Calculated properties

When trigonal Sb₂Te(0001)/chalcopyrite AgAlTe₂(101) is calculated with r²SCAN+rVV10 (remark: this method failed a lab check: work of separation), the work of separation is 0.27 J m⁻².
When orthorhombic Ag₂BaSnS₄(001)/tetragonal Zr₃GeO₈(001) is calculated with r²SCAN+rVV10, the work of separation is 0.70 J m⁻², the minimum distance across the interface d_min is 2.30 Å and the dipole-induced potential shift at the interface is -0.19 eV.
When Cc Cu2SiS3(010) on Pm-3m Na3OCl(110) is calculated with r²SCAN+rVV10, the work of separation is 0.33 J m⁻², the minimum distance across the interface d_min is 2.73 Å and the dipole-induced potential shift at the interface is 1.61 eV.
We ran r²SCAN+rVV10 on Ca(001) on Nb2C(0001) (anti-CdI2 structure) and found that its work of separation is 2.07 J m⁻², its adhesion work (no more than twice the surface energy of the metal) is 1.10 J m⁻², its contact angle is 0 degrees and its equilibrium interfacial distance d_0 is 2.84 Å.
When Pnnm CuSe2(010) on Ibam Ba2ZnAs2(110) is calculated with r²SCAN+rVV10 (remark: this method failed a lab check: work of separation), the work of separation is 0.874 J m⁻².
When Fm-3m ScSb(100) on Pm-3m ScPt(110) is calculated with r²SCAN+rVV10, the work of separation is 1.62 J m⁻², the minimum distance across the interface d_min is 2.69 Å and the contact potential difference Φ(ScSb) − Φ(ScPt) is 0.558 eV.
When hexagonal TaSi₂(0001)/trigonal PtS₂(0001) is calculated with r²SCAN+rVV10 (remark: this method failed a lab check: work of separation), the work of separation is 1.26 J m⁻².
When Pnma Ni2Si(001) on P63/mmc Ti2AlC(0001) is calculated with r²SCAN+rVV10, the work of separation is 4.52 J m⁻², the minimum distance across the interface d_min is 2.28 Å and the contact potential difference Φ(Ni₂Si) − Φ(Ti₂AlC) is -0.174 eV.
When C2/c Y2SiO5(10-1) on P3121 Te(10-10) is calculated with r²SCAN+rVV10, the work of separation is 0.279 J m⁻², the minimum distance across the interface d_min is 2.71 Å and the dipole-induced potential shift at the interface is 0.663 eV.
We ran r²SCAN+rVV10 on tetragonal Ga₂AsP(100) [zincblende (110)]/orthorhombic BaPdS₂(110) and found that its work of separation is 0.570 J m⁻², its minimum distance across the interface d_min is 2.43 Å and its dipole-induced potential shift at the interface is 1.62 eV.
When α-MoGe₂(001)/tetragonal HgCdTe₂(100) [zincblende (110)] is calculated with r²SCAN+rVV10 (remark: this method failed a lab check: work of separation), the work of separation is 1.67 J m⁻².
We ran r²SCAN+rVV10 on Cmcm BaPdS2(010) on Fm-3m NaCl(110), fit 2 and found that its work of separation is 0.705 J m⁻², its minimum distance across the interface d_min is 2.82 Å and its dipole-induced potential shift at the interface is -0.730 eV.